Simulation summary

Task: estimate the r²SCAN+U+rVV10 result for K2TlMnCl8 in P-1.
Answer: local magnetic moment on Mn 3.75 μ_B